At the r2SCAN meta-GGA level, In$_{2}$HfO$_{5}$ [Cmcm] shows a ρ of 7.09 g/cm^3, an energy relative to competing phases of 75 meV atom⁻¹ and an atomization energy per atom of 5.68 eV per atom.
According to r2SCAN meta-GGA, Zr$_{3}$GaC [Cmcm] has a ρ of 6.624 g/cm^3, a mean NN distance of 2.418 Å, a lattice constant a of 3.420 Å, a cell parameter along the b axis of 11.53 Å, a c-axis lattice parameter of 9.034 Å and a Zr–neighbour distance averaged over the 2 closest atoms of 2.311 Å.
According to r2SCAN meta-GGA, La$_{2}$InTe [R$\bar{3}$m] has a ρ of 6.16 g/cm^3, an energy relative to competing phases of 95 meV atom⁻¹, an atomization energy per atom of 4.30 eV per atom and a total density of states (TDOS) at E$_{F}$ of 0.53 per eV per atom.
According to r2SCAN meta-GGA, Zr$_{6}$PtPb$_{2}$ [P$\bar{6}$2m] has a ρ of 9.41 g/cm^3, an energy relative to competing phases of -13 meV atom⁻¹, an atomization energy per atom of 5.55 eV per atom and a total density of states (TDOS) at E$_{F}$ of 0.79 per eV per atom.
At the r2SCAN+rVV10 level, thenardite-type Ag$_{2}$SO$_{4}$ shows a ρ of 5.53 g/cm^3, an energy relative to competing phases of -33 meV atom⁻¹ and an atomization energy per atom of 3.99 eV per atom. Experimentally, it has a density of 5.45 g/cm³ (orthorhombic, 302.4 K).
At the r2SCAN meta-GGA level, MgZn2Te2Se [P3m1] shows a ρ of 4.85 g/cm^3, an energy relative to competing phases of 19 meV atom⁻¹ and an atomization energy per atom of 2.80 eV per atom.
At the r2SCAN meta-GGA level, Cr$_{8}$FeSi$_{3}$ [P4$_{2}$/mmc] shows a ρ of 6.83 g/cm^3, an energy relative to competing phases of 52 meV atom⁻¹, an atomization energy per atom of 4.00 eV per atom and a total density of states (TDOS) at E$_{F}$ of 0.74 per eV per atom.
According to r2SCAN meta-GGA, HfGa [P4/mmm] (non-spin-polarized) has a ρ of 11.42 g/cm^3, an atomization energy per atom of 5.04 eV per atom and a total density of states (TDOS) at E$_{F}$ of 0.545 per eV per atom.
At the r2SCAN meta-GGA level, rock-salt NaBr [Fm-3m] (+2% uniaxial strain along [110]) shows a ρ of 3.246 g/cm^3, a mean NN distance of 2.959 Å, a smallest first-neighbour distance of sodium of 2.959 Å, a largest Na–ligand distance in the first coordination shell of 2.983 Å and a mean ε$_{trans}$ of -0.551 %. When unstrained NaBr (Fm-3m) is measured, the density is 3.2 g/cm³ (single crystal, 293 K).
According to r2SCAN+rVV10, non-crystalline Hf-La-O-N (cation ratio Hf:La = 57:43, N/(N+O) = 0.39) (remark: a learned potential made the glass) has a mass density of 8.12 g/cm^3.
At the r2SCAN+rVV10 level, non-crystalline Al-La-O-N (cation ratio Al:La = 77:23, N/(N+O) = 0.17) (remark: a learned potential made the glass) shows a mass density of 4.033 g/cm^3, a Young's modulus of elasticity of 115.539 GPa, a mean number of nearest neighbours around a cation of 4.769, an average bond distance of 2.038 Å and a per-atom formation energy of -2.988 eV per atom.
At the r2SCAN+rVV10 level, amorphous Si21Se79 (remark: a learned potential made the glass) shows a mass density of 3.668 g/cm^3, a Young's modulus of elasticity of 10.652 GPa, a mean coordination number of 2.423, an average bond distance of 2.312 Å and a per-atom formation energy of -0.228 eV per atom.
At the GGA-PBEsol level, Pb12O17 [P2/m] shows a ρ of 9.10 g/cm^3 and an energy relative to competing phases of 8 meV atom⁻¹.
According to r2SCAN+U, Cs2TiCl4 [Pnma] has a ρ of 2.98 g/cm^3 and an energy relative to competing phases of 92 meV atom⁻¹.
According to r2SCAN+rVV10, non-crystalline ZnMgHfSnO$_{x}$ (Zn:Mg:Hf:Sn = 54:22:16:8) (remark: a learned potential made the glass) has a mass density of 6.096 g/cm^3, a Young's modulus of elasticity of 117.069 GPa, a mean number of nearest neighbours around a cation of 4.775, an average bond distance of 2.025 Å and a per-atom formation energy of -2.298 eV per atom.
According to r2SCAN+rVV10, Si3SbBr [P3m1] has a ρ of 3.61 g/cm^3, an energy relative to competing phases of 90 meV atom⁻¹ and an atomization energy per atom of 3.87 eV per atom.
According to r2SCAN meta-GGA, Ca$_{2}$Cd$_{15}$Al$_{2}$Si$_{6}$O$_{32}$ [P$\bar{1}$] has a ρ of 5.49 g/cm^3 and an atomization energy per atom of 4.72 eV per atom.
According to r2SCAN+rVV10, non-crystalline Si–Te–S (46 at.% Si, 14 at.% Te and 40 at.% S) (remark: a learned potential made the glass) has a mass density of 2.53 g/cm^3.
At the r2SCAN+rVV10 level, non-crystalline yttrium hafnium oxide (Hf/(Y+Hf) = 0.08) (remark: a learned potential made the glass) shows a mass density of 5.496 g/cm^3, a Young's modulus of elasticity of 118 GPa, a mean number of nearest neighbours around a cation of 6.10, an average bond distance of 2.273 Å and a per-atom formation energy of -3.81 eV per atom.
At the r2SCAN+rVV10 level, ThGeO$_{4}$ [I4$_{1}$/amd] shows a ρ of 7.14 g/cm^3, an energy relative to competing phases of 18 meV atom⁻¹ and an atomization energy per atom of 6.69 eV per atom. Measurements on it find a density of 7.08 g/cm³ (zircon (β), directly measured density).
At the r2SCAN0 level, Rb$_{16}$Hg$_{7}$CrF$_{32}$ [P4/mmm] shows a ρ of 5.09 g/cm^3 and an energy relative to competing phases of 47 meV atom⁻¹.
According to r2SCAN+rVV10, Ta$_{2}$VSe$_{6}$ [P$\bar{3}$1m] has a ρ of 7.36 g/cm^3, an energy relative to competing phases of -11 meV atom⁻¹, an atomization energy per atom of 5.14 eV per atom and a total density of states (TDOS) at E$_{F}$ of 0.10 per eV per atom.
According to r2SCAN meta-GGA, Ag2BeSnS4 [I-4] has a ρ of 4.62 g/cm^3, an energy relative to competing phases of 2 meV atom⁻¹ and an atomization energy per atom of 3.62 eV per atom.
According to r2SCAN meta-GGA, Hf2V3Cr [R-3m] has a ρ of 9.46 g/cm^3.